compound	symmetry	method	mean spins with what they induce (Fe) [μB]
monoclinic ScFeGa	C2/m	r2SCAN	1.82